r²SCAN+rVV10 run on monoclinic Ag2In2TeSe3 [C2] finished: G-modulus = 13 GPa, Young's modulus = 35 GPa
r²SCAN+U run on orthorhombic Mg2FeGaAl2O8 [Imm2] finished: G-modulus = 105 GPa, Young's modulus = 268 GPa
r2SCAN run on rhombohedral Li3WN3 [R3m] finished: G-modulus = 72 GPa, Young's modulus = 181 GPa
r2SCAN run on tetragonal Zr3Ge2 [P4/mbm] finished: G-modulus = 85.5 GPa, Young's modulus = 210 GPa, Poisson's ratio σ = 0.23, density = 7.14 g/cm3, bulk modulus of elasticity = 130 GPa, universal elastic anisotropy index = 0.18
r²SCAN+rVV10 run on Na3SbSe3 [P213] finished: G-modulus = 13.1 GPa, Young's modulus = 33.2 GPa, Poisson's ratio σ = 0.27, density = 4.00 g/cm3, bulk modulus of elasticity = 23.6 GPa, universal elastic anisotropy index = 0.00
r2SCAN run on rhombohedral CdGa4Sb4Te [R3m] finished: G-modulus = 29 GPa, Young's modulus = 73 GPa
r2SCAN run on Sc2MgSnC [P4/mmm] finished: G-modulus = 83.7 GPa, Young's modulus = 196 GPa, Poisson's ratio σ = 0.17, density = 4.50 g/cm3, bulk modulus of elasticity = 98.0 GPa, universal elastic anisotropy index = 0.03
r2SCAN run on monoclinic La2MgIrO6 [P21/c] finished: G-modulus = 66.0 GPa, Young's modulus = 174 GPa, Poisson's ratio σ = 0.32, density = 7.88 g/cm3, bulk modulus of elasticity = 158 GPa, universal elastic anisotropy index = 0.40